First-principles data

| Formula | Symmetry | System | Functional | Remark | Result |
|---|---|---|---|---|---|
| Ca₆P₃O | Cmc2₁, #36 | - | r²SCAN+rVV10 | - | nearest neighbours (Ca–O) 2.21 Å; nearest neighbours (Ca–P) 2.83 Å |
| Cu₃Mo₂O₁₀H₂ | P2₁/c, #14 | - | r²SCAN+U | - | net magnetic moment 0.06 μB per atom |
| ordered In₀.₂Al₀.₈Sb | Imm2, #44 | hole-type charge carriers | r²SCAN + spin-orbit coupling | - | Seebeck coefficient at 600 K (doping 1e+18 per cm³) 522 μV/K; Seebeck coefficient at 600 K (doping 1e+19 per cm³) 328 μV/K; Seebeck coefficient at 600 K (doping 1e+20 per cm³) 156 μV/K; Seebeck coefficient at 600 K (doping 1e+21 per cm³) 49 μV/K |
| SnPd₅Ti₆ | Cmmm, #65 | - | r²SCAN | - | states at the Fermi level 0.86 per eV per atom |
| Co3TeO8 | P1 | - | r²SCAN+U | - | formation energy -1.06 eV per atom |
| Sn₄SI₆ | C2/m, #12 | - | r²SCAN+rVV10 | - | nearest neighbours (Sn–S) 2.62 Å; nearest neighbours (Sn–I) 3.05 Å |
| Al₄CuMg | C2/m, #12 | - | EAM (force field) | - | lowest optical phonon at the zone centre (negative if imaginary) 95.58 cm⁻¹ |
| CdNa₆Ge₂ | C2/m, #12 | - | r²SCAN | - | nearest neighbours (Cd–Ge) 2.57 Å; nearest neighbours (Na–Ge) 2.98 Å; nearest neighbours (Na–Na) 3.11 Å |
| USb2O6 | C2/m | holes | HSE06 + spin-orbit coupling | - | highest power factor over relaxation time (300 K) 4.4 ×10¹⁰ W/(m K² s); highest power factor over relaxation time (600 K) 12 ×10¹⁰ W/(m K² s); highest power factor over relaxation time (900 K) 20 ×10¹⁰ W/(m K² s) |
| wurtzite GaN | P63mc | Cd on Ga's site next to Sn on Ga's site | HSE | - | net spin moment (charge +1) 1 μB; net spin moment (charge 0) 0 μB |
| AuKBaF₆ | C2, #5 | - | GGA-PBEsol | doubtful: it relaxed to a cell whose proportions differ from the given one's by over 8%; without LO-TO splitting | highest zone-center phonon frequency 616 cm⁻¹ |
| Np₂FrO₇ | P2/m, #10 | - | HSE | - | sizes of the largest moments within atomic spheres (Np) 0.45 μB |
| AlVO₄ (aluminum vanadate) | P1̄, #2 | Alᵢ | HSE | - | transition level above valence band (+3/+2) 1.50 eV; transition level below conduction band (+3/+2) 3.21 eV; transition level above valence band (+2/0) 2.82 eV; transition level below conduction band (+2/0) 1.90 eV |
| BAl₃P₂Sb₂ | Cm, #8 | - | BEEF-vdW | - | density of states within about 0.2 eV of the Fermi level 0.076 states/eV per atom |
| W₇NbRh₁₆O₄₈ | Fmmm, #69 | - | r²SCAN | - | theoretical band gap 0.00 eV |
| PtRu₃Lu₂ | R3̄m, #166 | - | HSE | - | theoretical band gap 0.00 eV |